formula; symmetry; theory; remark; total magnetic moment [μB per formula unit]
Li3MnH5; #8; r²SCAN; -; 0.00
Zn2Sc2O5; #58; r²SCAN; -; 0.00
Ba3ZnIrO6; #15; r²SCAN; -; 1.00
strontium titanium oxide (SrTiO3); #167; r²SCAN+rVV10; -; 0.00
CrFe3Sb4; P-3m1; r²SCAN; other calculations of this phase find no net moment; 7.41
Mg4CoIn7Sn4As16; #82; r²SCAN+rVV10; -; 2.01
GdCuIn; #189; PBEsol; -; 7.19
PdIrO4; P2/m; r²SCAN; -; 0.00